Calculated properties

Q: What does MACE-MPA-0 (machine-learned potential) give for LaSi2NbO8 [I-4m2]?
A: The volume of the conventional unit cell is 294.0 Å³ and the number of atoms in the cell is 24.

Task: estimate the HSE06 result for Ba2CuAl7 [P-4m2].
Answer: volume of the conventional unit cell 229.5 Å³ and number of formula units Z 1

Q: What does r2SCAN+rVV10 give for C5H6LiN3O3 [P21/c]?
A: The volume of the conventional unit cell is 613.4 Å³, the number of formula units Z is 4 and the volume per atom is 8.520 Å³.

Task: estimate the r2SCAN+U result for FrZnCrF6 [Imma].
Answer: volume of the conventional unit cell (36 atoms) 562.0 Å³

Task: estimate the PBEsol result for TiPt2Ge3 [Pm].
Answer: volume of the conventional unit cell 99.08 Å³, number of formula units Z 1 and volume per atom 16.51 Å³

Task: estimate the r2SCAN result for HfPdAu [I4mm].
Answer: volume of the conventional unit cell 105.2 Å³, number of formula units Z 2 and volume per atom 17.53 Å³

Q: What does PBEsol give for Gd3S2F4 [I4/mmm]?
A: The volume of the conventional unit cell (18 atoms) is 289.6 Å³ and the volume per atom is 16.09 Å³.

Q: What does PBE give for InGaSb2 [Pmn21]?
A: The volume of the conventional unit cell is 265.3 Å³ and the number of formula units Z is 2.

Q: What does SevenNet-0 (machine-learned potential) give for BaZn2Sn3 [P6/mmm]?
A: The volume of the conventional unit cell (6 atoms) is 165.5 Å³ and the volume per atom is 27.58 Å³.

Q: What does r2SCAN+rVV10 give for Na3TaTe4 [P-43m]?
A: The volume of the conventional unit cell is 414.6 Å³ and the number of formula units Z is 1.

Task: estimate the r2SCAN result for Pt6GeSi2 [P-6].
Answer: volume of the conventional unit cell 133.7 Å³, number of formula units Z 1 and volume per atom 14.86 Å³

Q: What does r2SCAN+D4 give for SbBO3 [P21]?
A: The volume of the conventional unit cell (Z = 2) is 139.1 Å³.

Q: What does r2SCAN+rVV10 give for Pb2F3 [Pm]?
A: The volume of the conventional unit cell is 1388 Å³ and the number of formula units Z is 16.

Task: estimate the LDA result for YRhAu2 [I4/mmm].
Answer: volume of the conventional unit cell (Z = 2) 137.6 Å³

Task: estimate the PET-OMat-S (machine-learned potential) result for Mg6PdSb [Amm2].
Answer: volume of the conventional unit cell 341.1 Å³ and number of formula units Z 2

Task: estimate the r2SCANh result for zinc-blende ZnTe.
Answer: volume of the conventional unit cell (8 atoms) 228.6 Å³

Task: estimate the AM05 result for Ba3SrTa2O9 [P-3m1].
Answer: volume of the conventional unit cell 233.2 Å³ and number of atoms in the cell 15

Task: estimate the rev-vdW-DF2 result for Be3N2 [P63/mmc].
Answer: volume of the conventional unit cell 68.40 Å³ and number of formula units Z 2

Task: estimate the r2SCAN+rVV10 result for Nb3Au [Cmmm].
Answer: volume of the conventional unit cell (Z = 2) 142.5 Å³

Q: What does HISS+SOC give for TaB4 [P63/mmc]?
A: The volume of the conventional unit cell is 85.76 Å³ and the number of formula units Z is 2.

Task: estimate the r2SCAN result for KV3O6(SeO3)2 [P63].
Answer: volume of the conventional unit cell (Z = 2) 504.0 Å³

Task: estimate the rev-vdW-DF2 result for TiTe5 [Cmcm].
Answer: volume of the conventional unit cell (Z = 4) 756.0 Å³

Task: estimate the PBE result for Sr4RhNbO8 [C2/m].
Answer: volume of the conventional unit cell 412.5 Å³ and number of formula units Z 2

Task: estimate the SCAN result for galena (PbS) [Fm-3m].
Answer: volume of the conventional unit cell (Z = 4) 211.7 Å³